Computed values

| Formula | Symmetry | Method | ħω_p [eV] | rms band velocity at the Fermi level [×10⁵ m/s] | ρ·λ [×10⁻¹⁶ Ω m²] | Lowest free-carrier plasma energy [eV] | ωp,max [eV] | Resistivity × MFP along the best axis [×10⁻¹⁶ Ω m²] |
|---|---|---|---|---|---|---|---|---|
| CoRh5 | P2/m | r²SCAN | 5.56 | 3.74 | 6.56 | 4.23 | 7.00 | 4.48 |
| Mo5Cr | Cmmm, no. 65 | r²SCAN | 5.30 | 6.04 | 11.6 | 4.16 | 5.84 | 9.36 |